Calculated properties

crystal & space group & case & functional & result & experiment \\
\hline
Ba2NiWO6 & Fm-3m & - & PBEsol+U & static dielectric constant 20.9 & Ba(Ni0.5W0.5)O3 (alloy, Fm-3m): static permittivity = 18.1 (ceramic, at 8.22 GHz) \\
monoclinic SrB$_{2}$O$_{4}$ & P2$_{1}$/c & at 300 K & r2SCAN & lattice thermal conductivity 7.8 W/(m K); isotopically pure lattice thermal conductivity 7.9 W/(m K); lattice thermal conductivity in 100 nm grains 5.4 W/(m K); lattice thermal diffusivity 3.4 mm²/s; isochoric heat capacity 2.31 MJ/(m³ K); heat capacity weighted anharmonic linewidth percent of frequency 1.0 & - \\
Sc5O2 & C2/c & - & r2SCAN & volume 16.7 Å³/atom & - \\
K2MgSnO4 & I-4 & - & r2SCAN & distance to the next valence band 0.00 eV & - \\
monoclinic VCoKSe$_{3}$ & P2$_{1}$/m & - & HSE06 & calculated band gap 1.02 eV & - \\
tetragonal FeMoBaP$_{2}$ & I$\bar{4}$m2 & - & r2SCAN & states at the Fermi level 0.37 per eV per atom & - \\
monoclinic Ga$_{2}$Cu$_{2}$TeSe$_{3}$ & C2 & at 300 K & r2SCAN & lattice thermal conductivity (a) 7.5 W/(m K); lattice thermal conductivity (b) 6.5 W/(m K); lattice thermal conductivity (c) 7.0 W/(m K) & - \\
tetragonal CuMn$_{3}$Ti$_{4}$ & P4/mmm & - & r2SCAN & electrons per atom (filled shells, Ti 3d) 3.0; band centre from the Fermi level (filled shells, Ti 3d) -1.81 eV; electrons per atom (filled shells, Mn 3d) 6.0; band centre from the Fermi level (filled shells, Mn 3d) -1.76 eV; electrons per atom (filled shells, Cu 3d) 9.6; band centre from the Fermi level (filled shells, Cu 3d) -3.60 eV & - \\